Simulation summary

DFT-LDA run on trigonal Co2O6Sc (space group P-31m, No. 162) (remark: another spin order may be lower) finished: net magnetic moment = 2.96 μB/formula unit
r2SCAN meta-GGA run on tetragonal BCdGaO4 (space group I-4, No. 82) finished: net magnetic moment = 0.00 μB/formula unit
r2SCAN+rVV10 run on orthorhombic In2SSe (space group Pmn2_1, No. 31) finished: net magnetic moment = 0.00 μB/formula unit
r2SCAN meta-GGA run on cubic O6SiSr2V (space group Fm-3m, No. 225) (remark: the magnetic order is undecided) finished: net magnetic moment = 1.0 μB/formula unit
r2SCAN+rVV10 run on Rb2Sn2(NH3) (space group P21/c) finished: net magnetic moment = 0.00 μB/formula unit
HSE06 hybrid DFT run on AlTaO4 (space group I41md) finished: net magnetic moment = 0.00 μB/formula unit
r2SCANh run on Lu2MoO6 (space group C2/c) finished: net magnetic moment = 0.00 μB/formula unit
r2SCAN meta-GGA run on CsFe2N2 (space group I4/mmm) finished: net magnetic moment = 0.00 μB/formula unit
r2SCAN meta-GGA run on monoclinic BiGaO3 (space group Pc, No. 7) finished: net magnetic moment = 0.00 μB/formula unit
r2SCAN meta-GGA run on FePtBe2 (space group I4/mmm) finished: net magnetic moment = 0.00 μB/formula unit
GGA-PBE run on hexagonal B3Os6Zn (space group P-6m2, No. 187) finished: net magnetic moment = 0.00 μB/formula unit
GGA-PBEsol run on Fe2CoPd3 (space group P2/m) (remark: another spin order may be lower) finished: net magnetic moment = 8.80 μB/formula unit
PBE+U run on monoclinic LaMnO6S (space group C2/c, No. 15) (remark: another spin order may be lower) finished: net magnetic moment = 4.00 μB/formula unit
r2SCAN meta-GGA run on Rb2Pd3S4 (space group Fddd) finished: net magnetic moment = 0.00 μB/formula unit
r2SCAN meta-GGA run on cubic Ge4Ir4Na3 (space group I-43m, No. 217) finished: net magnetic moment = 0.00 μB/formula unit
GGA-PBE run on cubic Au2MgY (space group Fm-3m, No. 225) finished: net magnetic moment = 0.00 μB/formula unit